Simulation summary

crystal; symmetry; case; functional; result
alpha-PbO2-type MgF2; -; free carriers (electrons); HSE06 with spin–orbit coupling; "Seebeck coefficient at 600 K and a carrier concentration of 1e+18 cm⁻³ -501 uV/K; Seebeck coefficient at 600 K and a carrier concentration of 1e+19 cm⁻³ -305 uV/K; Seebeck coefficient at 600 K and a carrier concentration of 1e+20 cm⁻³ -129 uV/K"
InVCl2F; P4/mmm; -; r²SCAN+U; "in-plane (ab) electron effective mass 0.40 m0; me* along c 0.19 m0"